Computed values

SrCaCuGe3 (No. 69) / r2SCAN / 3d-projected electron count per Cu site in the occupied bands 9.8 / copper 3d band centre (filled states only, Fermi level at zero) -3.38 eV / 4s-projected electron count per Ge site in the occupied bands 1.5 / germanium 4s band centre (filled states only, Fermi level at zero) -8.85 eV / 4p-projected electron count per Ge site in the occupied bands 3.4 / germanium 4p band centre (filled states only, Fermi level at zero) -2.75 eV
zhangpeishanite (BaClF) / r2SCAN / 298 K rms displacement ⟨u_c²⟩^(1/2) of barium atoms 0.104 Å / rms displacement of Ba perpendicular to c at 298 K 0.095 Å / 298 K rms displacement ⟨u_c²⟩^(1/2) of chlorine atoms 0.121 Å / rms displacement of Cl perpendicular to c at 298 K 0.124 Å / 298 K rms displacement ⟨u_c²⟩^(1/2) of fluorine atoms 0.117 Å / rms displacement of F perpendicular to c at 298 K 0.113 Å